We ran r²SCAN on LaYAl4 (F-43m) and found that its resistivity at 300 K of a square wire 8 nm wide in r2SCAN, with any correction for spin-orbit coupling is 93.6 μΩ cm, its Drude lifetime of the electrons at 300 K in r2SCAN, with any correction for spin-orbit coupling is 5.6 fs, its phonon-limited resistivity at 77 K by Ziman's formula in r2SCAN, with any correction for spin-orbit coupling is 9.69 μΩ cm, its plasma energy in r2SCAN, with any correction for spin-orbit coupling is 3.57 eV, its rise of the phonon-limited resistivity with temperature at 300 K in r2SCAN, with any correction for spin-orbit coupling is 0.371 % per K and its ratio of the highest to the lowest resistivity by direction is 1.00. We ran r²SCAN on Ni3BeZn2 (P4/mmm) (spin-orbit: if heavy) and found that its resistivity at 300 K of a square wire 8 nm wide in r2SCAN, with any correction for spin-orbit coupling is 12.9 μΩ cm.